Q: What does GFN1-xTB (tight binding) give for Ag2IBr (Amm2, No. 38)?
A: The unit cell volume is 227.6 Å³ and the number of formula units Z is 2.

Q: What does r2SCAN give for MnNiAl2 (P4/mmm, No. 123)?
A: The unit cell volume (Z = 1) is 50.76 Å³ and the volume per atom is 12.69 Å³.

Q: What does MACE-MPA-0 (machine-learned potential) give for AlZrCSi (P4/mmm, No. 123)?
A: The volume of the unit cell (4 atoms) is 63.04 Å³.

Q: What does r2SCAN give for GeTaCSn (Pmm2, No. 25)?
A: The cell volume is 78.17 Å³ and the number of formula units Z is 1.

Q: What does HSE06 give for CoFeSb (P4/nmm)?
A: The cell volume is 96.83 Å³ and the number of formula units Z is 2.

Q: What does SevenNet-l3i5 (machine-learned potential) give for Cu2CaGeS2Te2 (P1)?
A: The unit-cell volume is 196.7 Å³ and the number of atoms in the cell is 8.

Task: estimate the PBE result for gallium antimonide (GaSb).
Answer: unit-cell volume (8 atoms) 240.3 Å³

Q: What does r2SCAN give for lanthanum vanadite (LaVO3) (Imma, No. 74)?
A: The conventional cell volume (20 atoms) is 240.2 Å³.

Task: estimate the PET-MAD-S 1.6 (machine-learned potential) result for In3PAs2 (P3m1, No. 156).
Answer: unit cell volume 165.0 Å³ and number of formula units Z 1

Q: What does PBEsol give for Sn4S7O (R3, No. 146)?
A: The volume of the unit cell (hexagonal axes) is 703.2 Å³, the number of atoms in the cell is 36 and the volume per atom is 19.53 Å³.

Task: estimate the HSE06 result for Zr2WIn (P4/mmm, No. 123).
Answer: conventional cell volume (Z = 1) 81.65 Å³

Task: estimate the r2SCAN+rVV10 result for selenium dioxide (SeO2) (Ibam, No. 72).
Answer: unit-cell volume 1874 Å³ and number of atoms in the cell 120

Q: What does PET-OMat-S (machine-learned potential) give for VGe (P2_13, No. 198)?
A: The unit cell volume is 116.5 Å³, the number of formula units Z is 4 and the volume per atom is 14.56 Å³.

Q: What does r2SCAN+rVV10 give for NaMgAs (P4/nmm, No. 129)?
A: The unit cell volume (Z = 2) is 135.7 Å³.

Task: estimate the EAM (force field) result for CuZr (Pm-3m).
Answer: volume of the conventional unit cell 32.47 Å³ and number of formula units Z 1

Q: What does r2SCAN give for Pd2Cu (I4/mmm, No. 139)?
A: The unit cell volume (Z = 2) is 82.87 Å³ and the volume per atom is 13.81 Å³.

Q: What does HSE06 give for boron nitride (BN) (P6_3/mmc, No. 194)?
A: The volume of the conventional unit cell (Z = 2) is 43.36 Å³.

Task: estimate the r2SCANh result for BiAl7Te16O44 (P1, No. 1).
Answer: volume of the conventional unit cell (Z = 1) 1001 Å³

Task: estimate the r2SCAN result for BaMg6Hg4 (P-6m2, No. 187).
Answer: volume of the conventional unit cell 262.0 Å³ and number of formula units Z 1

Q: What does r2SCAN+U give for MnTi3Sb2(PO4)6 (P1, No. 1)?
A: The unit cell volume is 487.4 Å³, the number of atoms in the cell is 36 and the volume per atom is 13.54 Å³.

Task: estimate the MACE-MPA-0 (machine-learned potential) result for YAlNAs (P3m1).
Answer: unit cell volume (Z = 1) 82.76 Å³ and volume per atom 20.69 Å³

Q: What does HSE06 give for AgAlSiO4 (R3c)?
A: The unit cell volume (hexagonal axes) is 2297 Å³ and the number of atoms in the cell is 126.

Q: What does r2SCAN+rVV10 give for SrO2 (I4/mmm)?
A: The unit cell volume is 82.26 Å³ and the number of atoms in the cell is 6.

Q: What does PBEsol give for In3B2As5 (Imm2)?
A: The conventional cell volume (Z = 2) is 426.6 Å³ and the volume per atom is 21.33 Å³.

Task: estimate the HSE06 result for magnesium metagermanate ilmenite.
Answer: cell volume V (hexagonal axes, Z = 6) 290.4 Å³ and volume per atom 9.680 Å³

Q: What does HSE06 give for FeCd3Se4 (P-42m, No. 111)?
A: The unit cell volume (Z = 1) is 221.4 Å³ and the volume per atom is 27.68 Å³.

Task: estimate the r2SCAN result for La2MgAu3Sn4 (P-4m2, No. 115).
Answer: volume of the unit cell 246.8 Å³ and number of formula units Z 1

Task: estimate the PET-OMAD-S (machine-learned potential) result for Ga2AlPAs2 (I-4m2).
Answer: unit cell volume 262.6 Å³ and number of atoms in the cell 12

Task: estimate the PBEsol result for Mn4S3Se (P3m1).
Answer: unit cell volume 176.5 Å³ and number of formula units Z 1

Q: What does rev-vdW-DF2 give for TlCdFCl2 (P21/m)?
A: The volume of the unit cell (Z = 2) is 251.5 Å³ and the volume per atom is 25.15 Å³.

Task: estimate the r2SCAN result for HgZn2Se3 (Cc, No. 9).
Answer: conventional cell volume 594.0 Å³ and number of atoms in the cell 24

Task: estimate the r2SCAN result for MnOs (Pm-3m, No. 221).
Answer: unit-cell volume 26.90 Å³ and number of formula units Z 1